Calculations on the W_Nb defect in CuNb₁₃O₃₃ (space group C2/m) (Wyckoff position 4i (0.07, 0, 0.73)) with r²SCAN with HSE06 band edges (remark: further charges may be stable; By its imaginary polar vibration the perfect crystal would distort at 0 K, and these numbers are for the undistorted form) yield a (+/0) defect level below the bottom of the conduction band of 0.00 eV. With r2SCAN, we obtain for MoS₆W₂ (space group P3m1) a powder SHG coefficient of 0.75 pm/V, a maximum SHG coefficient d for parallel pump and harmonic polarizations of 0.97 pm/V and a Miller's delta of 0.001 pm/V. With r2SCAN, we obtain for CaRuAsF (space group P4/nmm) a reflectance trough wavelength of 420 nm and a dip reflectance of 30 %. With r²SCAN+U, we obtain for PbUNbO6 (space group P-31c) a m* of holes parallel to the (001) plane of 18 mₑ and a hole effective mass along [001] of 6.6 mₑ. With r²SCAN+rVV10, we obtain for NaPdRbSb₂ (space group Cmcm) a Na NQCC (absolute value) of 1.45 MHz, a highest NQR transition frequency for Na of 0.743 MHz, a main component V_zz of the EFG tensor at Pd of -4.39 ×10²¹ V/m², a η_Q(Pd) of 0.64, a Pd NQCC (absolute value) of 70.1 MHz and a highest NQR transition frequency for Pd of 19.7 MHz. Calculations on the V_Zn⁰ defect in Pd₂SrZn₃ (space group P6/mmm) (μ_Zn at the Zn-rich limit) with r2SCAN yield an E_f of 1.18 eV. With r²SCAN+rVV10, we obtain for Cs2LiCaBr5 (space group Cmc21) an average net Bader charge per Cs atom of 0.84 e, an average net Bader charge per Li atom of 0.90 e, an average net Bader charge per Ca atom of 1.57 e and an average net Bader charge per Br atom of -0.83 e. Calculations on Al₈Ni₄Sc (space group I4/mmm) with r2SCAN yield a D(E_F) of 0.34 per eV per atom.